First-principles data

| Formula | Space group | System | Functional | Remark | Result |
|---|---|---|---|---|---|
| Cu2S3 | Fdd2, no. 43 | - | DFT (PBEsol) | - | frequency of the lowest Γ-point optical mode (negative values denote imaginary frequencies) 56.67 cm^-1 |
| orthorhombic O12P2WZr2 | - | electron self-trapping | r2SCAN meta-GGA | - | polaron binding energy 0.84 eV; depth of the level below the bottom of the conduction band 2.08 eV; lattice deformation energy 1.24 eV; hopping barrier 0.18 eV |
| Y2Cu3Zn4Al | P-4m2 | - | r2SCAN meta-GGA | - | principal component of the electric field gradient at the yttrium site 4.44 ×10²¹ V/m²; Y-site field-gradient asymmetry parameter 0.03; principal component of the electric field gradient at the aluminum site -1.13 ×10²¹ V/m²; Al-site field-gradient asymmetry parameter 0.00; magnitude of C_Q(Al) 4.00 MHz; highest Al NQR frequency 1.20 MHz |
| As2Mg (100) | Pna21, no. 33 | - | r2SCAN meta-GGA | - | surface ionisation energy 4.67 eV |
| MgZrBi | P4/nmm | - | r2SCAN meta-GGA | - | number of electrons in occupied 4d states per Zr atom 3.4; E_F-referenced center of mass of the occupied Zr 4d partial DOS -1.32 eV; number of electrons in occupied 6s states per Bi atom 1.8; E_F-referenced center of mass of the occupied Bi 6s partial DOS -11.12 eV; number of electrons in occupied 6p states per Bi atom 4.2; E_F-referenced center of mass of the occupied Bi 6p partial DOS -2.76 eV |
| CrMnPt4Al2 | P4/mmm | - | HSE06 hybrid DFT | not the ground state | mean atomic volume 14.7 A^3/atom |
| orthorhombic AsCu3S4 | - | - | r2SCAN with spin–orbit coupling | The undoped crystal's own electrons and holes change the coefficient by 10 μV/K or more up to 10¹⁸ per cm³ at 300 K, up to 10²⁰ at 600 K and up to 10²⁰ at 900 K, and the second set's often at heavier doping and lower temperature too. Those values, of which some even have their sign reversed, hang on the gap, and on giving electrons and holes the same relaxation time. r2SCAN usually makes a gap too narrow. HSE06 gives these bands a gap of 0.94 eV | intrinsic Seebeck coefficient at 300 K with DOS scattering -243 μV K⁻¹; intrinsic Seebeck coefficient at 600 K with DOS scattering -135 μV K⁻¹; intrinsic Seebeck coefficient at 900 K with DOS scattering -90 μV K⁻¹ |
| Pm-3m SrTiO3(100) on Cmc21 SrBi2Ta2O9(100) | - | - | r2SCAN+rVV10 with HSE06 band edges | - | hole barrier from the film into the substrate 0.12 eV; electron barrier from the substrate into the film -0.28 eV |
| C2Nb3Ti3 | Pmm2, no. 25 | - | DFT-LDA | doubtful: it includes the strain energy of another functional's geometry | formation energy from the elements -0.37 eV atom⁻¹ |
| Pd8Sb2Se | C2/m, no. 12 | - | r2SCAN meta-GGA | - | average volume of palladium atoms by Bader partitioning 16.7 Å3; average volume of antimony atoms by Bader partitioning 17.0 Å3; average volume of selenium atoms by Bader partitioning 16.2 Å3 |
| GePt8Sr2 | Amm2, no. 38 | - | r2SCAN meta-GGA | - | absorption cross section per particle volume (C_abs/V) for a small sphere immersed in water, 400 to 700 nm 16 μm²/μm³; absorption cross section per particle volume (C_abs/V) for a small sphere immersed in water, 700 to 1350 nm 4.5 μm²/μm³ |
| BCFeZr | P4/nmm, no. 129 | - | r2SCAN meta-GGA | - | density of states at the Fermi energy 0.23 per eV per atom |
| Hf3Cu4Ge4 | Immm | - | r2SCAN meta-GGA | - | principal component of the electric field gradient at the copper site -1.44 ×10²¹ V/m²; Cu-site field-gradient asymmetry parameter 0.45; magnitude of C_Q(Cu) 7.67 MHz; highest Cu NQR frequency 3.96 MHz |
| V2W | Fd-3m, no. 227 | - | SevenNet-l3i5 (machine-learned potential) | - | B_0 215 GPa |
| Al2Sn2Sr3 | Immm, no. 71 | hole transport | HSE06 with spin–orbit coupling | - | S (300 K, doping 1e+18 cm⁻³) -2 μV K⁻¹; S (300 K, doping 1e+19 cm⁻³) -2 μV K⁻¹; S (300 K, doping 1e+20 cm⁻³) -2 μV K⁻¹; S (300 K, doping 1e+21 cm⁻³) -6 μV K⁻¹ |
| CoO14S2Sm2Te2 | P-1, no. 2 | - | r2SCAN+U | - | mean net atomic charge of Sm from Bader analysis 2.33 e; mean net atomic charge of Co from Bader analysis 1.45 e; mean net atomic charge of Te from Bader analysis 2.40 e; mean net atomic charge of S from Bader analysis 4.09 e; mean net atomic charge of O from Bader analysis -1.36 e |
| BaMg2RhZn | P4/mmm, no. 123 | - | r2SCAN meta-GGA | - | unscreened intraband plasma energy 4.18 eV; lowest bulk plasmon energy 9.87 eV; solar energy absorption of an opaque layer 55 %; visible transmittance T_vis at a film thickness of 10 nm 36 %; width of the energy range where the principal components of Re ε differ in sign 0.00 eV; ⟨ε_2^inter⟩ (800–2500 nm) 5.5 |
| Cu3GaS4 | I-42m, no. 121 | - | r2SCAN meta-GGA | - | B_0 88 GPa |
| C12H12F4O8Zn | P-1, no. 2 | CB electrons | HSE06 with spin–orbit coupling | - | peak thermoelectric power factor per relaxation time at 300 K 6.0 ×10¹⁰ W/(m K² s); peak thermoelectric power factor per relaxation time at 600 K 7.1 ×10¹⁰ W/(m K² s); peak thermoelectric power factor per relaxation time at 900 K 6.4 ×10¹⁰ W/(m K² s) |
| Pt(001)–B2O3(01−11) interface | - | - | r2SCAN+rVV10 | this method failed a lab check: a work of adhesion's change between two substrates | work of separation 0.43 J m⁻²; metal–substrate work of adhesion W_a (not exceeding 2σ_metal) 0.43 J m⁻²; angle of contact 146 deg |
| AlBa2Si | R3m, no. 160 | - | HSE06 hybrid DFT | doubtful: the cell's symmetry or starting geometry may have kept it from a lower structure | mean atomic volume 37.7 A^3/atom |
| U2RuPt3Si4 | P-4m2 | - | r2SCAN meta-GGA | - | abs(m_spin) on U (SOC) 2.17 μB |
| chalcopyrite GaAlAs2 | I-42d | interstitial Al | r2SCAN with HSE06 band edges | further charges may be stable | unpaired electron number in the q = +3 state 0.00; unpaired electron number in the q = +2 state 1; unpaired electron number in the q = +1 state 0.00 |
| Ca3P14 | P21/c, no. 14 | - | r2SCAN meta-GGA | - | elastic modulus c44 5.6 GPa; elastic modulus c55 18.8 GPa; elastic modulus c66 12.2 GPa; elastic modulus c15 -7.0 GPa; elastic modulus c25 5.2 GPa; elastic modulus c35 3.0 GPa |